DFT results

LaTeI (No. 14) was studied in r2SCAN, where its density equals 5.38 g/cm^3, its decomposition energy (negative if stable) equals 20 meV/atom and its cohesive energy per atom equals 4.30 eV/atom.
Within r2SCAN+U, LiMo2O4 (No. 74) is found to have a density of 5.24 g/cm^3 and a decomposition energy (negative if stable) of 33 meV/atom.
Within PBE, MgZn2P2 (No. 164) is found to have a density of 4.08 g/cm^3, a decomposition energy (negative if stable) of -21 meV/atom and a cohesive energy per atom of 2.52 eV/atom.
Within r2SCAN, BaSrPt (No. 62) is found to have a density of 6.95 g/cm^3, a decomposition energy (negative if stable) of 66 meV/atom, a cohesive energy per atom of 3.82 eV/atom and a density of states at the Fermi level of 0.31 per eV per atom.
Mn3NiZnIn (No. 156) was studied in r2SCAN, where its density equals 7.41 g/cm^3, its decomposition energy (negative if stable) equals 64 meV/atom, its cohesive energy per atom equals 3.12 eV/atom and its density of states at the Fermi level equals 0.42 per eV per atom.
Within r2SCAN, SrPt3Ga2 (P6/mmm) is found to have a density of 12.24 g/cm^3, a cohesive energy per atom of 5.03 eV/atom and a density of states at the Fermi level of 0.21 per eV per atom.
Mg2Pd5Zn3 (No. 65) was studied in r2SCAN, where its density equals 8.89 g/cm^3, its decomposition energy (negative if stable) equals 2 meV/atom, its cohesive energy per atom equals 3.49 eV/atom and its density of states at the Fermi level equals 0.23 per eV per atom.
Within r2SCAN+rVV10, SrUO4 (Pbcm) is found to have a density of 7.32 g/cm^3, a decomposition energy (negative if stable) of 33 meV/atom and a cohesive energy per atom of 6.69 eV/atom.
TiVSnC (No. 164) was studied in r2SCAN+rVV10, where its density equals 6.79 g/cm^3, its decomposition energy (negative if stable) equals 11 meV/atom, its cohesive energy per atom equals 5.88 eV/atom and its density of states at the Fermi level equals 0.45 per eV per atom.
barium metavanadate (BaV2O6) (No. 21) was studied in r2SCAN, where its density equals 3.92 g/cm^3, its decomposition energy (negative if stable) equals -14 meV/atom and its cohesive energy per atom equals 6.00 eV/atom.
Within r2SCAN+U, Li2ThCl6 (P-31m) is found to have a density of 3.48 g/cm^3 and a decomposition energy (negative if stable) of 27 meV/atom.
Within r2SCAN, SrGaGe (P-6m2) is found to have a density of 5.14 g/cm^3, a decomposition energy (negative if stable) of 21 meV/atom, a cohesive energy per atom of 3.45 eV/atom and a density of states at the Fermi level of 0.34 per eV per atom.